DFT results

Cr1 Mo1 Nb2 (space group P4/mmm, No. 123)
functional: r2SCAN
bulk modulus B0: 175 GPa